Computed values

[r2SCAN] calcium iridium oxide Ca5Ir3O12 [P-62m, #189], (21-30) slab, O (out of CaO2) termination above O, Ir (out of CaIr) and Ca: work function = 6.03 eV